According to DFT-HSE06, NbW2RuC4 in Cmm2 has a cell volume V (Z = 2) of 164.5 Å³.

According to DFT-HSE06, CuGeHf in P6_3/mmc, hexagonal has a volume of the unit cell (6 atoms) of 96.10 Å³.

According to DFT-r2SCAN, YPdTl in P-62m has a unit cell volume of 199.5 Å³ and a number of formula units Z of 3.

At the r2SCAN+D3(BJ) level, Sb in Pm-3m, cubic shows a volume of the conventional unit cell of 28.65 Å³ and a number of atoms in the cell of 1.

At the DFT-r2SCAN level, AsGaGe2Si4 in I-42m, tetragonal shows a volume of the conventional unit cell of 342.4 Å³ and a number of atoms in the cell of 16.

At the DFT-r2SCAN level, Ag3AuSe2 in R32 shows a volume of the conventional unit cell (hexagonal axes, Z = 3) of 401.4 Å³.

At the vdW-DF level, F3InK in R-3, rhombohedral shows a cell volume V (hexagonal axes) of 606.5 Å³ and a number of atoms in the cell of 30.

At the PBE+D3(BJ) level, Mo3S4Se2 in Cm, monoclinic shows a unit-cell volume (Z = 2) of 327.0 Å³.

According to PBE+U, Pt2MnO4 in Fd-3m has a volume of the unit cell (Z = 8) of 734.2 Å³ and a volume per atom of 13.11 Å³.

According to DFT-r2SCAN, AlCu4Zn in C2/m, monoclinic (remark: doubtful: it relaxed to a cell whose proportions differ from the given one's by over 8%) has a cell volume of 146.6 Å³ and a number of atoms in the cell of 12.

According to MACE-MPA-0+D3(BJ) (machine-learned potential), Cd2HgZn3S6 in P3m1 has a conventional cell volume of 268.6 Å³ and a number of formula units Z of 1.

At the DFT-r2SCAN level, BiGeLiSe3 in P3m1, trigonal shows a cell volume of 144.2 Å³ and a number of formula units Z of 1.

According to DFT-r2SCAN, CeLiSi2 in Pnma, orthorhombic has a unit cell volume (Z = 4) of 320.6 Å³.

At the MACE-MPA-0 (machine-learned potential) level, Mn4PdZn3 in Im-3m, cubic shows a conventional cell volume (Z = 2) of 228.8 Å³.

According to DFT (LDA), TiWAlC in P-3m1 has a unit cell volume (Z = 2) of 104.2 Å³.

According to DFT-r2SCAN, Y2PtZn16 in R3m has a volume of the unit cell (hexagonal axes, Z = 3) of 881.8 Å³ and a volume per atom of 15.47 Å³.

According to DFT-PBEsol, AlIrZr in P6_3/mmc, hexagonal has a conventional cell volume of 102.2 Å³, a number of formula units Z of 2 and a volume per atom of 17.04 Å³.

According to DFT-r2SCAN, Ti2V4C5 in C2/m has a unit-cell volume of 222.2 Å³, a number of atoms in the cell of 22 and a volume per atom of 10.10 Å³.

According to MACE-MPA-0 (machine-learned potential), ZnNi2O4 in Fd-3m has a cell volume (Z = 8) of 572.7 Å³ and a volume per atom of 10.23 Å³.

According to DFT-r2SCAN, Au6Mg3Zn in P2_1/m, monoclinic has a cell volume V of 342.2 Å³ and a number of formula units Z of 2.

According to DFT-HSE06, Bi2Mg2Sr in P-3m1, trigonal has a unit cell volume of 160.2 Å³ and a number of formula units Z of 1.

According to DFT-PBEsol, Br2CuLi in Pmn2_1, orthorhombic has a cell volume (8 atoms) of 184.2 Å³.

According to r2SCAN+rVV10, Ag3GaO5Sn in C2/m, monoclinic has a cell volume (Z = 4) of 534.0 Å³.

At the DFT-HSE06 level, C2Y in P6/mmm, hexagonal shows a conventional cell volume of 29.10 Å³, a number of atoms in the cell of 3 and a volume per atom of 9.699 Å³.

According to PET-OMat-S (machine-learned potential), Au2NiPd3Sn8 in Pm, monoclinic has a cell volume (14 atoms) of 309.4 Å³ and a volume per atom of 22.10 Å³.

According to DFT-r2SCAN, PtRu2U in P4/mmm, tetragonal has a cell volume V (Z = 2) of 129.0 Å³.

At the SevenNet-0 (machine-learned potential) level, Al3Cu in Pm-3m, cubic shows a cell volume V (Z = 1) of 60.08 Å³.

According to DFT-r2SCAN, Nd2Zr3N3 in P21/c has a volume of the conventional unit cell of 1112 Å³ and a number of atoms in the cell of 64.

According to BEEF-vdW, AlBGa3N5 in R3m, rhombohedral has a unit cell volume (hexagonal axes, Z = 3) of 314.9 Å³ and a volume per atom of 10.50 Å³.

At the DFT-r2SCAN level, Zr4SiAs in P4/mcc shows a unit-cell volume (Z = 2) of 235.0 Å³ and a volume per atom of 19.58 Å³.

According to DFT-r2SCAN, BeMgO2 in Pca2_1, orthorhombic has a cell volume V (80 atoms) of 661.6 Å³ and a volume per atom of 8.270 Å³.

According to DFT-PBEsol, Mg2Pt3Y2 in R-3m, rhombohedral has a conventional cell volume (hexagonal axes) of 425.4 Å³ and a number of atoms in the cell of 21.